Simulation summary

Q: What does r²SCAN+rVV10 give for Ta₂C (0001)/CdTe (110) (remark: this method failed a lab check: work of separation)?
A: The work of separation is 2.09 J/m².

Q: What does r²SCAN+rVV10 give for ZrRh₃ (100)/Bi₂MoO₆ (110) (remark: this method failed a lab check: work of separation)?
A: The work of separation is 1.96 J/m².

Q: What does r²SCAN+rVV10 give for HfC (100)/Au (100)?
A: The work of separation is 2.30 J/m², the shortest distance across is 2.17 Å and the contact potential is -0.988 eV.

Task: estimate the r²SCAN+rVV10 result for Pm-3m PbTiO3(100) on Fm-3m PbS(100).
Answer: work of separation 0.64 J/m², shortest distance across 2.39 Å and interface dipole 0.49 eV

Task: estimate the r²SCAN+rVV10 result for Te (10-10)/PbSe (110).
Answer: work of separation 0.39 J/m², shortest distance across 3.42 Å and interface dipole -0.32 eV

Q: What does r²SCAN+rVV10 give for Pt(001) on Al-ended LiAlO2(101) (γ-LiAlO2 structure) (remark: this method failed a lab check: a work of adhesion's change between two substrates)?
A: The work of separation is 1.46 J/m², the work of adhesion (at most twice the metal's surface energy) is 1.46 J/m² and the contact angle is 115 degrees.

Q: What does r²SCAN+rVV10 give for PbS (111)/Cu₃AsS₄ (010)?
A: The work of separation is 0.284 J/m², the shortest distance across is 3.05 Å and the interface dipole is -0.687 eV.

Task: estimate the r²SCAN+rVV10 result for hexagonal CuAlO₂ (10-10)/MoSe₂ (0001).
Answer: work of separation 0.403 J/m², shortest distance across 3.09 Å and interface dipole -0.112 eV

Q: What does r²SCAN+rVV10 give for AlP (110)/CaMg₂As₂ (0001)?
A: The work of separation is 0.903 J/m², the shortest distance across is 2.45 Å and the interface dipole is 1.62 eV.

Task: estimate the r²SCAN+rVV10 result for PtTe (0001)/LiZn (111).
Answer: work of separation 0.91 J/m², shortest distance across 2.53 Å and contact potential 1.66 eV

Q: What does r²SCAN+rVV10 give for Cr (100)/LaPd₃ (100)?
A: The work of separation is 4.10 J/m², the shortest distance across is 2.67 Å and the contact potential is -1.03 eV.

Task: estimate the r²SCAN+rVV10 result for CuAlS₂ (101)/hexagonal Si₃N₄ (10-10).
Answer: work of separation 1.46 J/m², shortest distance across 1.72 Å and interface dipole -0.06 eV

Q: What does r²SCAN+rVV10 give for monoclinic HfO₂ (10-1)/ScAlN₂ (010) [wurtzite (10-10)], lattice match 2?
A: The work of separation is 2.87 J/m², the shortest distance across is 2.14 Å and the interface dipole is 1.54 eV.

Q: What does r²SCAN+rVV10 give for Mo₂N (001)/AuSn₄ (010)?
A: The work of separation is 1.74 J/m², the shortest distance across is 2.81 Å and the contact potential is -0.563 eV.

Q: What does r²SCAN+rVV10 give for SrP (10-10)/AgCl (100)?
A: The work of separation is 1.53 J/m², the shortest distance across is 2.42 Å and the interface dipole is -1.04 eV.

Task: estimate the r²SCAN+rVV10 result for Cu₂GeSe₃ (010)/GaP (110).
Answer: work of separation 1.61 J/m², shortest distance across 2.20 Å and interface dipole 0.29 eV

Task: estimate the r²SCAN+rVV10 result for TiRu (100)/BaTe (100) (remark: this method failed a lab check: work of separation).
Answer: work of separation 1.54 J/m²

Q: What does r²SCAN+rVV10 give for α-W (100)/BAs (100), lattice match 3 (remark: this method failed a lab check: work of separation)?
A: The work of separation is 3.95 J/m².

Task: estimate the r²SCAN+rVV10 result for As₂Te₃ (001)/BaO₂ (001).
Answer: work of separation 0.34 J/m², shortest distance across 3.00 Å and interface dipole 0.34 eV

Q: What does r²SCAN+rVV10 give for NdZn (100)/Zn₂V₂O₇ (110) (remark: this method failed a lab check: work of separation)?
A: The work of separation is 3.13 J/m².

Q: What does r²SCAN+rVV10 give for CaMg₂N₂ (0001)/Zn₂SnO₄ (101) [spinel (111)]?
A: The work of separation is 2.01 J/m², the shortest distance across is 1.85 Å and the interface dipole is 0.119 eV.

Q: What does r²SCAN+rVV10 give for SrO (100)/monoclinic Al₂O₃ (100)?
A: The work of separation is 0.783 J/m², the shortest distance across is 1.90 Å and the interface dipole is -2.10 eV.

Task: estimate the r²SCAN+rVV10 result for P-4m2 Si3Ge(112) [diamond structure (110)] on Fm-3m CaF2(110).
Answer: work of separation 0.85 J/m², shortest distance across 1.79 Å and interface dipole 3.37 eV

Task: estimate the r²SCAN+rVV10 result for CaZrO₃ (100)/La₂Si₂O₇ (011).
Answer: work of separation 1.23 J/m², shortest distance across 2.09 Å and interface dipole 2.18 eV

Q: What does r²SCAN+rVV10 give for HfSe₃ (001)/rhombohedral GeTe (11-20)?
A: The work of separation is 0.16 J/m², the shortest distance across is 2.56 Å and the interface dipole is 0.34 eV.

Q: What does r²SCAN+rVV10 give for ZrW₂ (110)/TiN (100)?
A: The work of separation is 3.00 J/m², the shortest distance across is 2.09 Å and the contact potential is 1.30 eV.

Task: estimate the r²SCAN+rVV10 result for ErMg (111)/CaMg₂N₂ (0001) (remark: this method failed a lab check: work of separation).
Answer: work of separation 1.60 J/m²

Q: What does r²SCAN+rVV10 give for Li(110) on Ti2N(110) (anti-rutile structure)?
A: The work of separation is 2.22 J/m², the work of adhesion (at most twice the metal's surface energy) is 1.10 J/m², the contact angle is 0 degrees and the spacing is 1.49 Å.

Q: What does r²SCAN+rVV10 give for Ca₄Bi₂O (001)/BaAgSb (10-10)?
A: The work of separation is 0.76 J/m², the shortest distance across is 3.00 Å and the interface dipole is -0.78 eV.

Q: What does r²SCAN+rVV10 give for Al (100)/BiOI (001), lattice match 2 (remark: this method failed a lab check: work of separation)?
A: The work of separation is 0.259 J/m².

Q: What does r²SCAN+rVV10 give for hexagonal MoS₂ (0001)/TiO₂ (101) (P4₂/mnm)?
A: The work of separation is 0.376 J/m², the shortest distance across is 2.97 Å and the interface dipole is -0.172 eV.

Task: estimate the r²SCAN+rVV10 result for CaCd₂P₂ (0001)/SnSe₂ (0001).
Answer: work of separation 0.44 J/m², shortest distance across 2.94 Å and interface dipole -0.86 eV